Computed values

1. zinc-blende BeTe(110) deposited on tetragonal CdSiAs2(110): r²SCAN+rVV10 with dielectric-dependent hybrid r²SCAN band edges (remark: not checked against measurements) valence band offset (BeTe relative to CdSiAs2) -0.22 eV, conduction band offset (BeTe relative to CdSiAs2) 0.96 eV
2. R-3c GaF3(11-20) on P-3m1 SrMg2As2(10-11): r²SCAN+rVV10 with HSE06 band edges valence band offset (GaF3 relative to SrMg2As2) -6.89 eV, conduction band offset (GaF3 relative to SrMg2As2) -0.99 eV
3. chalcopyrite AgGaTe2(110) deposited on rhombohedral Ba2BiSbO6(10-14), coincidence cell 2: r²SCAN+rVV10 with HSE06 band edges valence band offset (AgGaTe2 relative to Ba2BiSbO6) 0.496 eV, conduction band offset (AgGaTe2 relative to Ba2BiSbO6) -1.15 eV
4. P-4m2 AlInAs2(112) [zincblende (110)] on I-42d ZnSnAs2(110), fit 2: HSE06 (remark: not checked against measurements) valence band offset (AlInAs2 relative to ZnSnAs2) -0.25 eV, conduction band offset (AlInAs2 relative to ZnSnAs2) 0.51 eV
5. tetragonal InPS4(100) deposited on TiO2(100) (P4_2/mnm): r²SCAN+rVV10 with HSE06 band edges valence band offset (InPS4 relative to TiO2) 0.98 eV, conduction band offset (InPS4 relative to TiO2) 1.08 eV
6. hexagonal InN(10-10) deposited on tetragonal Cu2HgGeS4(001): r²SCAN+rVV10 with HSE06 band edges valence band offset (InN relative to Cu2HgGeS4) -0.31 eV, conduction band offset (InN relative to Cu2HgGeS4) -0.71 eV
7. F-43m AlAs(110) on Fm-3m Rb2Se(110), fit 3: r²SCAN+rVV10 with HSE06 band edges valence band offset (AlAs relative to Rb2Se) 0.873 eV, conduction band offset (AlAs relative to Rb2Se) 0.222 eV
8. β-Ba2TiO4(001) deposited on stannite Ag2ZnSnS4(110): r²SCAN+rVV10 with HSE06 band edges valence band offset (Ba2TiO4 relative to Ag2ZnSnS4) -1.37 eV, conduction band offset (Ba2TiO4 relative to Ag2ZnSnS4) 3.07 eV
9. cubic GaN(110) deposited on tetragonal BaO2(001): r²SCAN+rVV10 with HSE06 band edges valence band offset (GaN relative to BaO2) 0.801 eV, conduction band offset (GaN relative to BaO2) -0.0525 eV
10. half-Heusler LiAlGe(110) deposited on tetragonal CuInS2(101): r²SCAN+rVV10 with HSE06 band edges valence band offset (LiAlGe relative to CuInS2) 1.14 eV, conduction band offset (LiAlGe relative to CuInS2) 0.275 eV
11. C2/c SrAl4O7(110) on R-3m Ba2NF(01-12): r²SCAN+rVV10 with HSE06 band edges valence band offset (SrAl4O7 relative to Ba2NF) -3.46 eV, conduction band offset (SrAl4O7 relative to Ba2NF) 0.296 eV
12. triclinic In4Sn3O12(001) deposited on monoclinic Cu2SiS3(010): r²SCAN+rVV10 with HSE06 band edges valence band offset (In4Sn3O12 relative to Cu2SiS3) -2.42 eV, conduction band offset (In4Sn3O12 relative to Cu2SiS3) -2.14 eV
13. β-Mg2Si(111) deposited on cubic AlP(110): r²SCAN+rVV10 with HSE06 band edges valence band offset (Mg2Si relative to AlP) 1.29 eV, conduction band offset (Mg2Si relative to AlP) -0.44 eV
14. I-42d CuInS2(101) on I-42d CuAlSe2(101), fit 3: r²SCAN+rVV10 (remark: this method missed its lab check) valence band offset (CuInS2 relative to CuAlSe2) 0.31 eV, conduction band offset (CuInS2 relative to CuAlSe2) -0.86 eV
15. orthorhombic AlGaN2(010) [wurtzite (10-10)] deposited on monoclinic ScTaO4(010): r²SCAN+rVV10 with HSE06 band edges valence band offset (AlGaN2 relative to ScTaO4) 1.73 eV, conduction band offset (AlGaN2 relative to ScTaO4) 0.32 eV
16. Fm-3m SrO(100) on Fd-3m La2Zr2O7(110): r²SCAN+rVV10 with HSE06 band edges valence band offset (SrO relative to La2Zr2O7) 0.618 eV, conduction band offset (SrO relative to La2Zr2O7) -0.154 eV
17. Pnma GeS(100) on Pnnm FeAs2(010): r²SCAN+rVV10 with HSE06 band edges valence band offset (GeS relative to FeAs2) 0.508 eV, conduction band offset (GeS relative to FeAs2) 0.873 eV
18. trigonal SrZn2As2(0001) deposited on monoclinic ScTaO4(010): r²SCAN+rVV10 with HSE06 band edges valence band offset (SrZn2As2 relative to ScTaO4) 4.23 eV, conduction band offset (SrZn2As2 relative to ScTaO4) -0.48 eV
19. monoclinic NiPS3(001) deposited on cubic Si(111): r²SCAN+rVV10 with HSE06 band edges valence band offset (NiPS3 relative to Si) -1.07 eV, conduction band offset (NiPS3 relative to Si) 0.809 eV
20. cubic SrCl2(111) deposited on cubic CaF2(111): r²SCAN+rVV10 with HSE06 band edges valence band offset (SrCl2 relative to CaF2) 2.89 eV, conduction band offset (SrCl2 relative to CaF2) 0.0490 eV
21. rhombohedral ZnTiO3(0001) deposited on rhombohedral CaCO3(0001): r²SCAN+rVV10 with HSE06 band edges valence band offset (ZnTiO3 relative to CaCO3) 1.21 eV, conduction band offset (ZnTiO3 relative to CaCO3) -1.16 eV
22. tetragonal Cu2ZnSnSe4(100) deposited on orthorhombic BaTiO3(100): r²SCAN+rVV10 with HSE06 band edges valence band offset (Cu2ZnSnSe4 relative to BaTiO3) 1.38 eV, conduction band offset (Cu2ZnSnSe4 relative to BaTiO3) -1.38 eV
23. PbFCl-type NdOCl(001) deposited on cubic GaP(100), coincidence cell 2: r²SCAN+rVV10 with HSE06 band edges (remark: 4f levels left out) valence band offset (NdOCl relative to GaP) -2.84 eV, conduction band offset (NdOCl relative to GaP) 0.888 eV
24. defect chalcopyrite ZnAl2Se4(100) deposited on cubic Cs2TeBr6(100): r²SCAN+rVV10 with HSE06 band edges valence band offset (ZnAl2Se4 relative to Cs2TeBr6) -1.74 eV, conduction band offset (ZnAl2Se4 relative to Cs2TeBr6) -0.95 eV
25. cubic PbSe(110) deposited on chalcopyrite CuAlTe2(110): r²SCAN+rVV10 with HSE06 band edges valence band offset (PbSe relative to CuAlTe2) 0.0108 eV, conduction band offset (PbSe relative to CuAlTe2) -1.79 eV
26. cubic ZnSe(110) deposited on cubic Li2S(110): r²SCAN+rVV10 with HSE06 band edges valence band offset (ZnSe relative to Li2S) 1.21 eV, conduction band offset (ZnSe relative to Li2S) -0.769 eV
27. γ-AgI(110) deposited on cubic Na2Se(110): r²SCAN+rVV10 with HSE06 band edges valence band offset (AgI relative to Na2Se) 0.387 eV, conduction band offset (AgI relative to Na2Se) -0.285 eV
28. cubic Xe(100) deposited on tetragonal Sr4As2O(001): r²SCAN+rVV10 with HSE06 band edges valence band offset (Xe relative to Sr4As2O) -4.57 eV, conduction band offset (Xe relative to Sr4As2O) 0.652 eV
29. monoclinic AlGa3N4(010) [wurtzite (11-20)] deposited on hexagonal AlN(11-20): r²SCAN+rVV10 with HSE06 band edges valence band offset (AlGa3N4 relative to AlN) 0.598 eV, conduction band offset (AlGa3N4 relative to AlN) -1.31 eV
30. rock-salt MgO(100) deposited on tetragonal HgCdTe2(001) [zincblende (100)]: r²SCAN+rVV10 with HSE06 band edges valence band offset (MgO relative to HgCdTe2) -1.23 eV, conduction band offset (MgO relative to HgCdTe2) 5.03 eV
31. cubic YN(100) deposited on orthorhombic Sr3GeO(010), coincidence cell 3: r²SCAN+rVV10 with HSE06 band edges valence band offset (YN relative to Sr3GeO) -1.57 eV, conduction band offset (YN relative to Sr3GeO) -1.17 eV
32. I4/mmm Bi2O2Te(101) on F-43m AlP(110): r²SCAN+rVV10 with HSE06 band edges valence band offset (Bi2O2Te relative to AlP) 0.69 eV